Calculated properties

Formula & Symmetry & System & Method & Remark & Result \\
\hline
P$\bar{3}$m1 Ag$_2$F (10$\bar{1}$0)/Pnma Sn$_2$S$_3$ (001) & - & - & r2SCAN+rVV10 with HSE06 band edges & this method failed a lab check: a barrier's change between two metals on one substrate & n-SBH 0.38 eV; p-SBH 0.85 eV \\
LaYO2Se & P21/m & - & r²SCAN & - & La 5d PDOS per atom integrated over occupied states 1.3; lanthanum 5d band centre (filled states only, valence band top at zero) -3.07 eV; La 4f PDOS per atom integrated over occupied states 0.2; lanthanum 4f band centre (filled states only, valence band top at zero) -2.28 eV; Y 4d PDOS per atom integrated over occupied states 1.3; yttrium 4d band centre (filled states only, valence band top at zero) -2.98 eV \\
Y-Pt-Al compound Y$_2$Pt$_2$Al & C2/c & - & r²SCAN & - & mean Bader atomic volume of yttrium 15.7 Å3; mean Bader atomic volume of platinum 29.5 Å3; mean Bader atomic volume of aluminum 13.4 Å3 \\
LaYMo$_2$N$_6$ (lanthanum yttrium molybdenum nitride) & Pm & +1.2% uniaxial strain along [001] & r²SCAN & without LO-TO splitting & highest Γ-point phonon frequency 943 1/cm \\
YAs (yttrium arsenide) & P6$_3$/mmc & (10$\bar{1}$1) surface & r²SCAN & - & specific surface energy 1.15 J/m^2 \\
C$_{12}$H$_8$CdN$_8$ & C2/c & - & r2SCAN+rVV10 & - & convex hull distance ΔE$_{hull}$ 262 meV/atom; cohesive energy per atom 5.10 eV atom⁻¹; theoretical density 2.07 g cm⁻³ \\
KIn$_5$Br$_6$ (potassium indium bromide) & C2/m & - & r2SCAN+rVV10 & - & electron effective mass m* 0.38 m_e \\
ZnTe (zinc telluride) & F$\bar{4}$3m & Cl-Al pair (Cl$_{Te}$–Al$_{Zn}$) & HSE06 & the host may rearrange around Al_Zn–Cl_Te(0); Al_Zn–Cl_Te can rearrange into a lower defect & metastable (+1/0) donor level above the valence band 0.99 eV; metastable donor ionization energy (+1/0) 1.24 eV \\
C$_6$H$_{11}$N$_3$ & C2/c & electron self-trapping & r2SCAN+rVV10 & - & polaron self-trapping energy 0.58 eV; level depth from the CBM (E$_{CBM}$ − E) 2.74 eV; distortion energy E$_{dist}$ 2.16 eV \\
Y$_5$Si$_2$Bi & I4/mcm & - & r²SCAN & - & Si-site V$_{zz}$ 1.30 ×10²¹ V/m²; Si quadrupolar asymmetry parameter η$_Q$ 0.89; Bi-site V$_{zz}$ 3.92 ×10²¹ V/m²; Bi quadrupolar asymmetry parameter η$_Q$ 0.00; magnitude of the Bi quadrupole coupling constant 40.0 MHz; highest Bi NQR frequency 6.67 MHz \\
RbK3(NO3)4 & R32 & - & r2SCAN shifted to the HSE06 gap & - & ordinary-ray index of refraction at a wavelength of 589 nm 1.57; refractive index at 589 nm for light polarized along c 1.33 \\
Nb-Rh-Zn compound NbRh$_2$Zn & P4/mmm & - & r2SCAN+SOC & - & mean atomic volume 14.5 Å^3/atom \\
Ti-Ta-Cr compound TiTa$_3$Cr$_8$ & R3m & - & r²SCAN & - & interband part of Im ε(ω) at a photon energy of 3 eV 21; interband part of Im ε(ω) at a photon energy of 5 eV 13 \\
KCuO & I4/mmm & -3% biaxial strain in the (001) plane & SevenNet-l3i5 (machine-learned potential) & - & lowest ω$_{opt}$(Γ) (< 0 if imaginary) 52.90 1/cm \\
Tl$_3$LaY$_2$Se$_6$ (thallium lanthanum yttrium selenide) & C2/m & - & r2SCAN+rVV10 & - & ΔE(VB1–VB2) 1.01 eV \\
Ba$_3$HfSn$_2$O$_9$ (barium hafnium tin oxide) & P$\bar{3}$m1 & electrons as charge carriers & r2SCAN + SOC & - & max. power factor/τ (T = 300 K) 2.3 ×10¹⁰ W/(m K² s); max. power factor/τ (T = 600 K) 6.4 ×10¹⁰ W/(m K² s); max. power factor/τ (T = 900 K) 11 ×10¹⁰ W/(m K² s) \\
Al$_{3.75}$Ir$_{0.25}$C$_3$ & R$\bar{3}$m & random mixed crystal & r²SCAN & - & mean Al–C NN distance 2.06 Å; mean Ir–C NN distance 2.18 Å \\
La$_3$Y$_3$InGa$_2$Ge$_3$ & C2 & +1.5% biaxial strain in the (001) plane & r²SCAN & - & lowest ω$_{opt}$(Γ) (< 0 if imaginary) 66.56 1/cm \\
Hg-1223 (Ba$_2$Ca$_2$Cu$_3$HgO$_8$) & - & - & r²SCAN & without LO-TO splitting & highest Γ-point phonon frequency 638 1/cm \\
In$_{11}$S$_{16}$ (indium sulfide) & P$\bar{4}$m2 & - & r2SCAN+rVV10 & - & ΔE$_f$ -0.75 eV atom⁻¹ \\
IrO$_3$ (iridium oxide) & R$\bar{3}$c & - & r²SCAN & - & Ir 5d PDOS per atom integrated over occupied states 6.2; centre of gravity of the occupied Ir 5d states with respect to the Fermi energy -4.94 eV; O 2p PDOS per atom integrated over occupied states 4.7; centre of gravity of the occupied O 2p states with respect to the Fermi energy -3.99 eV \\
V-Mo-Al compound V$_2$MoAl & P4$_2$/mmc & - & r²SCAN & - & bulk modulus B$_0$ 193 GPa \\
tetragonal HgBeTe₂ (mercury beryllium telluride) & I-42d, No. 122 & Teᵢ center, at the allowed chemical potentials that minimize its formation energy & r2SCAN+rVV10 with HSE06 band edges & - & formation energy (E$_F$ = E$_g$/2) 2.59 eV \\
CuHg$_2$InSe$_4$ (copper mercury indium selenide) & I$\bar{4}$2m & - & N12 & - & ΔE$_f$ -0.28 eV atom⁻¹ \\
Ba-Ag-Au compound Ba$_8$Ag$_2$Au & C2/m & - & r²SCAN & - & ΔE$_f$ -0.23 eV atom⁻¹ \\
La$_3$SnO$_2$ (lanthanum tin oxide) & I4/mmm & (110) surface, top layer a half-occupied layer of La, then LaSnO$_2$ & r²SCAN & - & specific surface energy 0.91 J/m^2 \\
SrZnF$_5$ (strontium zinc fluoride) & C2/c & - & r²SCAN & - & mean Bader atomic volume of strontium 17.0 Å3; mean Bader atomic volume of zinc 7.4 Å3; mean Bader atomic volume of fluorine 16.6 Å3 \\
LiMn$_2$IO$_6$ & R3 & - & r²SCAN & without LO-TO splitting & highest Γ-point phonon frequency 678 1/cm \\
Sc3Co2Ge7 & Cmmm & - & r²SCAN & - & bulk modulus B$_0$ 109 GPa \\
Fe-Ir-Ni compound FeIr$_3$Ni$_2$ & Cmmm & - & SevenNet-0 (machine-learned potential) & without LO-TO splitting & highest Γ-point phonon frequency 233 1/cm \\
stibnite Sb$_2$S$_3$ & Pnma & P-for-S substitution (P$_{S}$), site 4c at 0.38 0.25 0.56 & r2SCAN+rVV10 with HSE06 band edges & - & photoluminescence linewidth at 300 K for recombination of a conduction-band electron with the defect in charge state 0 0.36 eV \\
A15 Mo$_3$Sn & Pm$\bar{3}$n & - & PBEsol + SOC & - & Δ$_{SC}$ 0.12 meV; London magnetic penetration depth 46 nm; SC coherence length (ξ) 650 nm; electronic specific heat coefficient γ including electron-phonon enhancement 7.9 mJ/(K² mol of formula units); N_↑(E$_F$) + N_↓(E$_F$) 0.58 per eV per atom; plasma energy ħω_p 5.2 eV \\